compound; space group; method; result
MnNbO3; No. 167; r2SCAN; unit cell volume (hexagonal axes, Z = 6) 348.8 Å³
LiZnAuSn; No. 216; PBEsol; unit cell volume (Z = 4) 274.9 Å³
Ag4Zn2InGa; Cmmm; PET-MAD-S 1.6 (machine-learned potential); unit cell volume (16 atoms) 273.9 Å³
Ca2Sn4SeS5; No. 65; HSE06; "unit cell volume (24 atoms) 592.8 Å³; volume per atom 24.70 Å³"
Ge3N4 (germanium(IV) nitride); No. 220; PBE; "unit cell volume 332.3 Å³; number of formula units Z 4; volume per atom 11.87 Å³"
Pd4NiAl5; P4/mmm; PBEsol; unit cell volume (10 atoms) 136.2 Å³
Ru2CoCuAl2; No. 123; SevenNet-0 (machine-learned potential); "unit cell volume 77.98 Å³; number of formula units Z 1"
K2Pd3Te4; No. 69; r2SCAN+rVV10; unit cell volume (Z = 4) 1050 Å³
CuPt-ordered InGaAs2; No. 160; PBEsol; "unit cell volume (hexagonal axes) 305.5 Å³; number of formula units Z 3"
NbW5Mo2; No. 139; PET-OMat-S (machine-learned potential); "unit cell volume 260.7 Å³; number of atoms in the cell 16"
CdPbTe2; R-3m; PET-OMAD-S (machine-learned potential); "unit cell volume (hexagonal axes, Z = 3) 359.3 Å³; volume per atom 29.94 Å³"
MgHg2Pb2S5; No. 44; r2SCAN+SOC; "unit cell volume 570.3 Å³; number of formula units Z 2"